- Ti4Nb2In2C (space group #139): r2SCAN 3d-projected electron count per Ti site in the occupied bands 2.8, occupied Ti 3d band center relative to the Fermi level -1.46 eV, 4d-projected electron count per Nb site in the occupied bands 4.4, occupied Nb 4d band center relative to the Fermi level -1.77 eV, 5s-projected electron count per In site in the occupied bands 1.1, occupied In 5s band center relative to the Fermi level -6.33 eV
- Y2NiCu4Ga3 (space group #115): r2SCAN 4s-projected electron count per Ga site in the occupied bands 1.3, occupied Ga 4s band center relative to the Fermi level -6.80 eV, 4p-projected electron count per Ga site in the occupied bands 2.7, occupied Ga 4p band center relative to the Fermi level -2.76 eV
- Au2InSb (space group Amm2): r2SCAN 5d-projected electron count per Au site in the occupied bands 9.6, occupied Au 5d band center relative to the Fermi level -4.94 eV, 5s-projected electron count per In site in the occupied bands 1.5, occupied In 5s band center relative to the Fermi level -5.15 eV, 5p-projected electron count per In site in the occupied bands 2.0, occupied In 5p band center relative to the Fermi level -3.92 eV
- Sr2MgSe3 (space group #62): r2SCAN+rVV10 4p-projected electron count per Se site in the occupied bands 5.4, Se 4p-band center vs. VBM (occupied states) -1.57 eV
- Co6Ni5Rh (space group #65): r2SCAN 3d-projected electron count per Co site in the occupied bands 7.7, occupied Co 3d band center relative to the Fermi level -2.99 eV, 3d-projected electron count per Ni site in the occupied bands 8.8, occupied Ni 3d band center relative to the Fermi level -2.35 eV, 4d-projected electron count per Rh site in the occupied bands 8.4, occupied Rh 4d band center relative to the Fermi level -3.26 eV
- YNiGe2 (space group Immm): r2SCAN 4d-projected electron count per Y site in the occupied bands 2.2, occupied Y 4d band center relative to the Fermi level -3.01 eV, 3d-projected electron count per Ni site in the occupied bands 8.9, occupied Ni 3d band center relative to the Fermi level -2.39 eV, 4s-projected electron count per Ge site in the occupied bands 1.4, occupied Ge 4s band center relative to the Fermi level -9.00 eV
- Zr2Rh4Pd2B (space group #139): r2SCAN 2p-projected electron count per B site in the occupied bands 2.4, occupied B 2p band center relative to the Fermi level -4.91 eV
- HfFe4Cu (space group #216): r2SCAN 5d-projected electron count per Hf site in the occupied bands 3.3, occupied Hf 5d band center relative to the Fermi level -2.53 eV, 3d-projected electron count per Fe site in the occupied bands 6.8, occupied Fe 3d band center relative to the Fermi level -2.54 eV, 3d-projected electron count per Cu site in the occupied bands 9.7, occupied Cu 3d band center relative to the Fermi level -3.07 eV
- RbHoSiSe4 (space group #11): r2SCAN+rVV10 4p-projected electron count per Rb site in the occupied bands 6.0, Rb 4p-band center vs. VBM (occupied states) -10.68 eV, 5d-projected electron count per Ho site in the occupied bands 1.7, 3p-projected electron count per Si site in the occupied bands 2.3, 4p-projected electron count per Se site in the occupied bands 4.7, Se 4p-band center vs. VBM (occupied states) -2.15 eV
- Nb3SeI3Br4 (space group #156): r2SCAN+rVV10 4d-projected electron count per Nb site in the occupied bands 4.1, Nb 4d-band center vs. VBM (occupied states) -2.28 eV, 4p-projected electron count per Se site in the occupied bands 4.2, Se 4p-band center vs. VBM (occupied states) -2.86 eV, 5p-projected electron count per I site in the occupied bands 5.2, I 5p-band center vs. VBM (occupied states) -2.50 eV
- C16H22N2O20P4Zn3 (space group #2): r2SCAN+rVV10 2p-projected electron count per N site in the occupied bands 3.4, N 2p-band center vs. VBM (occupied states) -6.85 eV, 1s-projected electron count per H site in the occupied bands 0.5, H 1s-band center vs. VBM (occupied states) -6.27 eV, 3d-projected electron count per Zn site in the occupied bands 10, Zn 3d-band center vs. VBM (occupied states) -4.00 eV
- Mn2Ir6B (space group Fm-3m): r2SCAN 3d-projected electron count per Mn site in the occupied bands 5.5, occupied Mn 3d band center relative to the Fermi level -2.76 eV, 5d-projected electron count per Ir site in the occupied bands 7.9, occupied Ir 5d band center relative to the Fermi level -3.38 eV, 2p-projected electron count per B site in the occupied bands 2.6, occupied B 2p band center relative to the Fermi level -5.88 eV
- La10Ga5Br4 (space group #140): r2SCAN+rVV10 5d-projected electron count per La site in the occupied bands 2.1, occupied La 5d band center relative to the Fermi level -1.81 eV, 4f-projected electron count per La site in the occupied bands 0.1, occupied La 4f band center relative to the Fermi level -1.39 eV, 4s-projected electron count per Ga site in the occupied bands 1.1, occupied Ga 4s band center relative to the Fermi level -5.75 eV
- La2CoMnO6 (space group #14): r2SCAN+U 5d-projected electron count per La site in the occupied bands 1.1, La 5d-band center vs. VBM (occupied states) -3.35 eV, 4f-projected electron count per La site in the occupied bands 0.2, La 4f-band center vs. VBM (occupied states) -2.39 eV, 3d-projected electron count per Co site in the occupied bands 7.1, Co 3d-band center vs. VBM (occupied states) -2.81 eV
- Mn3O4F2 (space group #2): r2SCAN+U 3d-projected electron count per Mn site in the occupied bands 4.8, Mn 3d-band center vs. VBM (occupied states) -3.64 eV, 2p-projected electron count per O site in the occupied bands 5.0, O 2p-band center vs. VBM (occupied states) -3.02 eV, 2p-projected electron count per F site in the occupied bands 5.7, F 2p-band center vs. VBM (occupied states) -4.75 eV
- HfIr2 (space group #12): r2SCAN 5d-projected electron count per Hf site in the occupied bands 3.0, occupied Hf 5d band center relative to the Fermi level -3.30 eV, 5d-projected electron count per Ir site in the occupied bands 7.9, occupied Ir 5d band center relative to the Fermi level -3.11 eV
- Nd3NiGa10 (space group #47): r2SCAN 5d-projected electron count per Nd site in the occupied bands 2.2, occupied Nd 5d band center relative to the Fermi level -2.24 eV, 3d-projected electron count per Ni site in the occupied bands 8.9, occupied Ni 3d band center relative to the Fermi level -2.33 eV, 4s-projected electron count per Ga site in the occupied bands 1.0, occupied Ga 4s band center relative to the Fermi level -7.09 eV
- Cs3NpF7 (space group #8): r2SCAN+U 5p-projected electron count per Cs site in the occupied bands 6.0, Cs 5p-band center vs. VBM (occupied states) -6.78 eV, 6d-projected electron count per Np site in the occupied bands 1.2, Np 6d-band center vs. VBM (occupied states) -4.02 eV, 5f-projected electron count per Np site in the occupied bands 3.6, Np 5f-band center vs. VBM (occupied states) -0.71 eV
- NdAl3Br12 (space group #152): r2SCAN+rVV10 5d-projected electron count per Nd site in the occupied bands 1.7, 3p-projected electron count per Al site in the occupied bands 1.5, 4p-projected electron count per Br site in the occupied bands 5.3, Br 4p-band center vs. VBM (occupied states) -1.73 eV
- LaYCo2Si4 (space group Pm): r2SCAN 3d-projected electron count per Co site in the occupied bands 8.0, occupied Co 3d band center relative to the Fermi level -2.09 eV, 3p-projected electron count per Si site in the occupied bands 2.9, occupied Si 3p band center relative to the Fermi level -3.59 eV
- Sr3Ni2Cu2Sb4 (space group P-3m1): r2SCAN+rVV10 5p-projected electron count per Sb site in the occupied bands 4.3, occupied Sb 5p band center relative to the Fermi level -2.84 eV
- Mg5Ag6Sn (space group #65): r2SCAN 4d-projected electron count per Ag site in the occupied bands 9.9, occupied Ag 4d band center relative to the Fermi level -5.56 eV, 5s-projected electron count per Sn site in the occupied bands 1.7, occupied Sn 5s band center relative to the Fermi level -7.76 eV, 5p-projected electron count per Sn site in the occupied bands 3.8, occupied Sn 5p band center relative to the Fermi level -3.32 eV
- Zr3CoN (space group Cmcm): r2SCAN 4d-projected electron count per Zr site in the occupied bands 2.9, occupied Zr 4d band center relative to the Fermi level -2.13 eV, 3d-projected electron count per Co site in the occupied bands 7.8, occupied Co 3d band center relative to the Fermi level -2.09 eV, 2p-projected electron count per N site in the occupied bands 4.1, occupied N 2p band center relative to the Fermi level -4.69 eV
- TiWP2 (space group #44): r2SCAN 3d-projected electron count per Ti site in the occupied bands 3.0, occupied Ti 3d band center relative to the Fermi level -2.40 eV, 5d-projected electron count per W site in the occupied bands 5.2, occupied W 5d band center relative to the Fermi level -3.26 eV, 3p-projected electron count per P site in the occupied bands 3.6, occupied P 3p band center relative to the Fermi level -4.28 eV
- Ba3(CN2)2 (space group #71): r2SCAN 5p-projected electron count per Ba site in the occupied bands 5.9, occupied Ba 5p band center relative to the Fermi level -14.72 eV, 2p-projected electron count per C site in the occupied bands 2.0, occupied C 2p band center relative to the Fermi level -7.86 eV, 2p-projected electron count per N site in the occupied bands 4.0, occupied N 2p band center relative to the Fermi level -6.13 eV
- HfTiPd4 (space group #12): r2SCAN 5d-projected electron count per Hf site in the occupied bands 2.9, occupied Hf 5d band center relative to the Fermi level -2.80 eV, 3d-projected electron count per Ti site in the occupied bands 2.7, occupied Ti 3d band center relative to the Fermi level -1.99 eV, 4d-projected electron count per Pd site in the occupied bands 9.3, occupied Pd 4d band center relative to the Fermi level -3.23 eV
- MnFeCoSi (space group #216): r2SCAN 3p-projected electron count per Si site in the occupied bands 3.2, occupied Si 3p band center relative to the Fermi level -4.67 eV
- BaPt2S3 (space group P41212): r2SCAN 5p-projected electron count per Ba site in the occupied bands 6.0, Ba 5p-band center vs. VBM (occupied states) -12.70 eV, 5d-projected electron count per Pt site in the occupied bands 8.7, Pt 5d-band center vs. VBM (occupied states) -2.64 eV, 3p-projected electron count per S site in the occupied bands 4.7, S 3p-band center vs. VBM (occupied states) -3.32 eV
- Mn4CoRu (space group Cmmm): r2SCAN 3d-projected electron count per Mn site in the occupied bands 5.6, occupied Mn 3d band center relative to the Fermi level -3.10 eV, 3d-projected electron count per Co site in the occupied bands 7.8, occupied Co 3d band center relative to the Fermi level -2.28 eV, 4d-projected electron count per Ru site in the occupied bands 7.6, occupied Ru 4d band center relative to the Fermi level -2.61 eV
- Sc6Ru5Pt (space group #71): r2SCAN 3d-projected electron count per Sc site in the occupied bands 1.8, occupied Sc 3d band center relative to the Fermi level -1.92 eV, 4d-projected electron count per Ru site in the occupied bands 7.6, occupied Ru 4d band center relative to the Fermi level -1.68 eV, 5d-projected electron count per Pt site in the occupied bands 9.0, occupied Pt 5d band center relative to the Fermi level -3.74 eV
- TlPbNpCl6 (space group #163): r2SCAN+U 6d-projected electron count per Np site in the occupied bands 1.6, 5f-projected electron count per Np site in the occupied bands 4.2, Np 5f-band center vs. VBM (occupied states) -0.30 eV, 3p-projected electron count per Cl site in the occupied bands 5.4, Cl 3p-band center vs. VBM (occupied states) -3.17 eV
- Pd6S (space group #163): r2SCAN 4d-projected electron count per Pd site in the occupied bands 9.3, occupied Pd 4d band center relative to the Fermi level -2.61 eV, 3p-projected electron count per S site in the occupied bands 4.0, occupied S 3p band center relative to the Fermi level -6.79 eV